Computed values

Crystal, Space group, System, Method, Result
Sr3Ga3Al2, Pnma, -, r²SCAN, average partial charge on strontium by Bader partitioning 1.29 e; average partial charge on gallium by Bader partitioning -1.59 e; average partial charge on aluminum by Bader partitioning 0.44 e
trigonal As2 Bi4 Te3, "P-3m1, #164", -, rVV10, heat of formation -0.11 eV per atom
orthorhombic B4 Ti1 Y1, "Pmma, #51", 2:2 superlattice, r²SCAN, room-temperature resistivity 22.1 μΩ-cm
F in Cu at 800 K, -, -, r²SCAN, grain-boundary segregation free energy ΔG_seg -0.884 eV; lowest site segregation energy ΔE_seg -1.23 eV; solute misfit volume 0.606 Å³